r2SCAN meta-GGA gives the Sc-Zr-Mo-Ag compound ScZr₂MoAg₂ in P4/mmm, No. 123 a total magnetic moment per formula unit of 0.00 μB.
r²SCAN+rVV10 gives cesium lutetium sulfide (CsLuS₂) in P6₃/mmc, No. 194 a total magnetic moment per formula unit of 0.00 μB.
r²SCAN+rVV10 predicts that the Ac-Pb compound Ac₃Pb₄ in Cmcm, No. 63 has a magnetic moment of 0.00 μB per formula unit.
r2SCAN meta-GGA predicts that manganese rhodium sulfide (Mn₂RhS₄) in P4₁22, No. 91 has a total spin moment of 0.00 μB per formula unit.
r²SCAN+rVV10 gives CdFeIn2Cl4 in I-4 a total magnetic moment of 2.0 μB per formula unit.
r²SCAN+U+rVV10 predicts that CaTi4O8 in P-1 has a magnetic moment per formula unit of 0.00 μB.
r²SCAN+U gives YNiF5 in C2/c a total magnetic moment of 0.00 μB/formula unit.
r2SCAN meta-GGA predicts that V₂TeI₂ in P6₃/mmc, No. 194 has a total spin moment per formula unit of 0.00 μB.
r2SCAN meta-GGA gives MgAs₂O₄ in P2₁/c, No. 14 a magnetic moment of 0.00 μB per formula unit.
r2SCAN meta-GGA gives Hf₃GeN in Cmcm, No. 63 a total spin moment per formula unit of 0.00 μB.
r2SCAN meta-GGA predicts that Ca₈B₃N₈ in C2/m, No. 12 has a magnetic moment of 0.90 μB per formula unit.
r2SCAN meta-GGA predicts that the Li-Fe-Ga compound LiFe₂Ga₄ in P4/mmm, No. 123 has a total spin moment of 0.00 μB/formula unit.
N12-SX predicts that Cs₂MoOBr₅ in I4mm, No. 107 (remark: another spin order may be lower) has a net magnetic moment of 1.00 μB/formula unit.
r2SCAN meta-GGA gives calcium titanium vanadium nitride (CaTi₆VN₈) in Fm-3m, No. 225 a magnetic moment per formula unit of 0.00 μB.
r2SCAN meta-GGA gives Ca₅Pd₉B₂Bi₂ in P-6m2, No. 187 a total magnetic moment per formula unit of 0.00 μB.
HSE03 gives the Mn-Al compound Mn₅Al₆ in Immm, No. 71 a net magnetic moment per f.u. of 16.09 Bohr magnetons.